{"formula": "La2Ru", "sg": "#136", "case": "ruthenium-99 Mössbauer spectra", "xc": "r²SCAN", "Ru IS vs. Ru metal [mm/s]": 0.33, "Ru quadrupole coupling constant [mm/s]": -0.17, "electric field gradient Vzz at Ru [×10²¹ V/m²]": -2.16, "EFG asymmetry parameter η at the Ru site": 0.51}
{"formula": "Zr2MnRu", "sg": "Fm-3m", "case": "99Ru Mössbauer spectrum", "xc": "r²SCAN", "Ru IS vs. Ru metal [mm/s]": 0.12, "Ru quadrupole coupling constant [mm/s]": 0.00}
{"formula": "HfZrFeRu", "sg": "#216", "case": "ruthenium-99 Mössbauer spectra", "xc": "r²SCAN", "Ru IS vs. Ru metal [mm/s]": 0.14, "Ru quadrupole coupling constant [mm/s]": -0.08, "electric field gradient Vzz at Ru [×10²¹ V/m²]": -0.97, "EFG asymmetry parameter η at the Ru site": 0.00}
{"formula": "ScMgNiRu", "sg": "#216", "case": "ruthenium-99 Mössbauer spectra", "xc": "r²SCAN", "Ru IS vs. Ru metal [mm/s]": -0.27, "Ru quadrupole coupling constant [mm/s]": 0.00}
{"formula": "Ru2Rh5Pt2", "sg": "#2", "case": "ruthenium-99 Mössbauer spectra", "xc": "r²SCAN", "Ru IS vs. Ru metal [mm/s]": -0.13, "Ru quadrupole coupling constant [mm/s]": 0.12, "electric field gradient Vzz at Ru [×10²¹ V/m²]": 1.49, "EFG asymmetry parameter η at the Ru site": 0.68}
{"formula": "NbNiRu2", "sg": "#123", "case": "ruthenium-99 Mössbauer spectra", "xc": "r²SCAN", "Ru IS vs. Ru metal [mm/s]": 0.03, "Ru quadrupole coupling constant [mm/s]": 0.18, "electric field gradient Vzz at Ru [×10²¹ V/m²]": 2.30, "EFG asymmetry parameter η at the Ru site": 1}
{"formula": "BaRu2Al9", "sg": "#191", "case": "ruthenium-99 Mössbauer spectra", "xc": "r²SCAN", "Ru IS vs. Ru metal [mm/s]": -0.13, "Ru quadrupole coupling constant [mm/s]": 0.15, "electric field gradient Vzz at Ru [×10²¹ V/m²]": 1.96, "EFG asymmetry parameter η at the Ru site": 0.00}